Simulation summary

When C4H9N3O6 [P1, triclinic] is calculated with r2SCAN+rVV10, the electrons per atom (filled shells, N 2p) is 3.3 and the band centre from the valence band top (filled shells, N 2p) is -6.37 eV.
When LiMg3Ga3Te8 [Pc, monoclinic] is calculated with DFT-HSE06, the calculated band gap is 2.4 eV.
We ran DFT-r2SCAN on Sc8Te4Se3S [R-3m, rhombohedral] and found that its width of hyperbolic range is 0.05 eV and its mean interband ε2 from 800 to 2500 nm is 22.
When TlGa4AlSb6 [P3m1, trigonal] is calculated with DFT-PBEsol, the lowest optical phonon at the zone centre (negative if imaginary) is 20.86 cm⁻¹.
When the V_Be defect in Ag2BeGeS4 [I-4, tetragonal] is calculated with r2SCAN with HSE06 band edges (remark: further charges may be stable), the transition level above valence band (+2/+1) is 0.09 eV and the transition level below conduction band (+2/+1) is 2.57 eV.
When Rb2CuAuC4 [Pmmm, orthorhombic] is calculated with DFT-PBEsol, the mean electron effective mass is 0.35 electron masses.
When Hf3Ti5C2N4 [P1] is calculated with r2SCAN+rVV10+SOC, the density of states within about 0.4 eV of the Fermi level is 0.339 states/eV per atom.
We ran DFT-r2SCAN on Hf3NiIr2ZnGa2 [Amm2] and found that its plasma frequency is 2.70 eV, its rms Fermi velocity is 2.60 ×10⁵ m/s, its resistivity times mean free path is 19.8 ×10⁻¹⁶ Ω m², its lowest plasma frequency is 1.93 eV, its highest plasma frequency is 3.59 eV and its resistivity times mean free path along best axis is 11.5 ×10⁻¹⁶ Ω m².
We ran r2SCAN+rVV10 on Pb2O3(10-1) (P21/c) on top of CuAlO2(01-12) (R-3m) and found that its work of separation is 1.23 J/m², its shortest distance across is 1.88 Å and its interface dipole is -0.15 eV.
When a (111)-oriented surface of Ca6ZrO8 [Fm-3m, cubic] is calculated with DFT-r2SCAN, the surface energy is 1.6 J/m².
When the Be_B defect in Li3BN2 (lithium boronitride) [P21/c, monoclinic] is calculated with r2SCAN with HSE06 band edges, the zero phonon line (electron capture at charge 0) is 3.53 eV, the relaxation energy (electron capture at charge 0) is 0.63 eV, the mean phonon energy (electron capture at charge 0) is 80 meV, the lower bound on the Huang Rhys factor (electron capture at charge 0) is 7.9, the classical barrier to nonradiative capture (electron capture at charge 0) is 3.31 eV and the emission peak if radiative (electron capture at charge 0) is 2.89 eV.
When Cs2Al2O3F2 [C2/m] is calculated with DFT-r2SCAN, the hole mass (along b) is 3.2 m_e and the hole mass (along a) is 5.6 m_e.
We ran DFT-HSE06 on a (111)-oriented surface of Ca3SnS4 [P4/mmm, tetragonal] (top layer a half-occupied layer of SnS, then CaS, from the bulk band edges) and found that its surface ionization energy is 3.5 eV.
When a sheet of CoSeBr [C2/m, monoclinic] (number of layers: 1) is calculated with rVV10, the cleavage energy is 0.4 J/m².
When CaZn2PCl3 [Pm, monoclinic] is calculated with DFT-PBEsol (remark: without LO-TO splitting), the highest zone-center phonon frequency is 372 cm⁻¹.
We ran DFT-r2SCAN on Rh4Si3As [Pm] and found that its unscreened plasma energy of free electrons is 3.41 eV, its least unscreened plasma energy over polarisations is 1.66 eV, its lowest plasmon is 20.95 eV, its sunlight absorbed by an opaque piece is 54 %, its daylight through a 10 nm film is 22 % and its width of hyperbolic range is 0.48 eV.
We ran DFT-r2SCAN on La2Mg4NiCu [Amm2, orthorhombic] and found that its elastic constant (C11) is 72.4 GPa, its elastic constant (C12) is 45.7 GPa, its elastic constant (C13) is 29.1 GPa, its elastic constant (C22) is 69.2 GPa, its elastic constant (C23) is 36.3 GPa and its elastic constant (C33) is 92.4 GPa.
When CaHf(BO3)2 [R-3] is calculated with DFT-r2SCAN, the field gradient Vzz (O) is -5.60 ×10²¹ V/m², the field gradient's asymmetry (O) is 1, the quadrupole coupling size (O) is 3.46 MHz and the highest NQR line (O) is 0.917 MHz.
We ran DFT-HSE06 on the F_O–F_O pair in rutile titanium(IV) oxide [P42/mnm, tetragonal] (remark: sensitive to the host's soft mode; shallow levels aren't counted) and found that its highest stable charge is 2 e and its lowest stable charge is 0 e.
We ran DFT-r2SCAN on ordered Ba0.5Sr0.5O [P4/mmm, tetragonal] and found that its density is 5.504 g/cm³, its mean distance to the nearest neighbour is 2.684 Å, its mean distance from Ba to its 6 nearest neighbours is 2.686 Å and its mean distance from Sr to its 6 nearest neighbours is 2.686 Å.
When a (112)-oriented surface of SrPdF4 [I4/mcm, tetragonal] (top layer F, then 2 F, from the bulk band edges) is calculated with DFT-HSE06, the surface ionization energy is 8.0 eV.
We ran DFT-r2SCAN on Zr3Mn2Au [P4/mmm, tetragonal] and found that its electrons per atom (filled shells, Zr 4d) is 3.2, its band centre from the Fermi level (filled shells, Zr 4d) is -1.84 eV, its electrons per atom (filled shells, Mn 3d) is 5.5, its band centre from the Fermi level (filled shells, Mn 3d) is -2.86 eV, its electrons per atom (filled shells, Au 5d) is 9.6 and its band centre from the Fermi level (filled shells, Au 5d) is -5.23 eV.
When VSiO(PO4)2 [P4/ncc] is calculated with r2SCAN+U, the mean on site force constant (V) is 541 N/m, the mean on site force constant (Si) is 767 N/m, the mean on site force constant (P) is 1050 N/m and the mean on site force constant (O) is 400 N/m.
When Ti6AlP2 [P-62m] is calculated with DFT-r2SCAN, the states at the Fermi level is 0.37 per eV per atom.
When Cu5Mn2O10 [P-1] is calculated with r2SCAN+U, the calculated band gap is 1.4 eV.
We ran DFT-r2SCAN on MoPt2 [Cmcm, orthorhombic] and found that its interband ε2 (0.5 eV) is 65, its interband ε2 (0.75 eV) is 41, its interband ε2 (1 eV) is 36, its interband ε2 (1.25 eV) is 43, its interband ε2 (1.5 eV) is 34 and its interband ε2 (2 eV) is 46.
When NdZnPO [R-3m, rhombohedral] is calculated with DFT-HSE06 (remark: 4f levels left out), the calculated least direct gap is 2.06 eV and the calculated band gap with spin-orbit coupling is 1.97 eV.
When ordered Ta2Se0.25S0.75 [I4mm, tetragonal] (under an applied pressure of 6 GPa) is calculated with BEEF-vdW, the density of states within about 0.4 eV of the Fermi level is 0.526 states/eV per atom.
We ran DFT (LDA) on a (110)-oriented surface of MnFe2CoPt2 [P4mm, tetragonal] (3.7 Å thick layer) and found that its work function is 5.0 eV.
We ran r2SCAN+rVV10 on a-GeSiTeSe (atomic ratio Ge:Si:Te:Se = 23:5:62:10) (remark: a learned potential made the glass) and found that its density is 5.12 g/cm³.
We ran r2SCAN+rVV10 on Rb2PbCl2F4 [I4/mmm, tetragonal] and found that its energy above hull is 34 meV/atom, its cohesive energy is 3.51 eV/atom, its density is 3.68 g/cm³ and its formation energy with spin-orbit coupling is -2.267 eV/atom.
When holes in Mg2Sn2AsP3 [C2] is calculated with HSE06 with spin–orbit coupling, the Seebeck coefficient at 600 K (doping 1e+18 per cm³) is 623 μV/K, the Seebeck coefficient at 600 K (doping 1e+19 per cm³) is 427 μV/K, the Seebeck coefficient at 600 K (doping 1e+20 per cm³) is 246 μV/K and the Seebeck coefficient at 600 K (doping 1e+21 per cm³) is 108 μV/K.